Computed values

Formula; Space group; Functional; Net moment per formula unit [μB]
C8H24Cu5N34; No. 2; r2SCAN+rVV10; 0.00
BaNi(O2)2; No. 71; r2SCAN+U+rVV10; 0.00